Simulation summary

Q: What does PET-OMAD-S+D3(BJ) (machine-learned potential) give for C31H16Br2N9 (P-1, No. 2)?
A: The unit cell volume (Z = 2) is 1349 Å³.

Task: estimate the r2SCAN meta-GGA result for NaSmTiO4 (P4/nmm).
Answer: unit cell volume (14 atoms) 177.1 Å³

Task: estimate the DFT (PBEsol) result for PdUSb2 (P4/nmm, No. 129).
Answer: unit cell volume 174.7 Å³ and number of atoms in the cell 8

Task: estimate the DFT (PBE) result for Ni2PtCoMn4 (P4mm, No. 99).
Answer: volume of the conventional unit cell (8 atoms) 103.9 Å³

Task: estimate the r2SCAN meta-GGA result for PtPd3La2As4 (P-4m2, No. 115).
Answer: unit cell volume 197.2 Å³ and number of formula units Z 1

Q: What does r2SCAN meta-GGA give for Bi4YLa3 (Cmmm, No. 65)?
A: The cell volume V is 569.9 Å³, the number of formula units Z is 2 and the volume per atom is 35.62 Å³.

Task: estimate the r²SCAN+rVV10 result for SnHgAg2Se4 (I-42m, No. 121).
Answer: unit-cell volume (Z = 2) 442.7 Å³

Task: estimate the r²SCAN+U result for Co2V2O7 (C2/m).
Answer: volume of the unit cell 264.2 Å³, number of formula units Z 2 and volume per atom 12.01 Å³

Task: estimate the r²SCAN+rVV10 result for LiAcTe2 (P3m1).
Answer: cell volume V (4 atoms) 148.0 Å³ and volume per atom 36.99 Å³

Task: estimate the r2SCAN meta-GGA result for LiHg(BF4)F2 (P1).
Answer: unit cell volume (9 atoms) 125.4 Å³

Q: What does r2SCAN meta-GGA give for AlBe2Re3 (P4/mmm, No. 123)?
A: The unit cell volume is 74.10 Å³ and the number of atoms in the cell is 6.

Task: estimate the GFN1-xTB (tight binding) result for SiGe (P3m1, No. 156).
Answer: unit cell volume 139.0 Å³ and number of formula units Z 3

Task: estimate the r²SCAN+D3(BJ) result for C5H4N2O3Se2 (P-1, No. 2).
Answer: unit cell volume (32 atoms) 372.4 Å³

Q: What does PET-OMat-S (machine-learned potential) give for GeSi3 (P2/m, No. 10)?
A: The unit cell volume is 169.2 Å³ and the number of formula units Z is 2.

Task: estimate the r²SCAN+U result for inverse spinel Co2NiO4 (P4122, No. 91).
Answer: unit cell volume 270.8 Å³ and number of atoms in the cell 28

Q: What does r2SCAN meta-GGA give for GaPtIr3Ge3 (Pm, No. 6)?
A: The cell volume is 126.9 Å³ and the number of atoms in the cell is 8.

Task: estimate the r²SCAN+rVV10 result for Ba4OCl6 (P63mc).
Answer: unit cell volume (Z = 2) 644.4 Å³

Task: estimate the vdW-DF-cx result for scheelite-type MoSrO4.
Answer: unit cell volume 347.8 Å³ and number of atoms in the cell 24

Task: estimate the r²SCAN+U+rVV10 result for Sn2CrO6 (Pmn21, No. 31).
Answer: conventional cell volume 200.7 Å³ and number of formula units Z 2

Task: estimate the r²SCAN+D3(BJ) result for Mg3As2 (Pn-3m, No. 224).
Answer: unit-cell volume (Z = 2) 229.7 Å³ and volume per atom 22.97 Å³

Task: estimate the DFT (PBE) result for CoRh (Pm-3m, No. 221).
Answer: unit cell volume 26.16 Å³, number of formula units Z 1 and volume per atom 13.08 Å³

Q: What does HSE06 hybrid DFT give for Ir2FeMn (I-4m2, No. 119)?
A: The cell volume (8 atoms) is 111.5 Å³ and the volume per atom is 13.94 Å³.

Task: estimate the r²SCAN+rVV10 result for Pb2Rb2O3 (R-3m, No. 166).
Answer: cell volume V (hexagonal axes) 500.0 Å³ and number of atoms in the cell 21

Q: What does DFT-LDA give for CuCoTe4 (P21/c, No. 14)?
A: The cell volume (Z = 2) is 252.9 Å³.